CuZnAlSe3 (Cm, #8); SevenNet-l3i5 (machine-learned potential); unit cell volume (Z = 2): 272.7 Å³; volume per atom: 22.73 Å³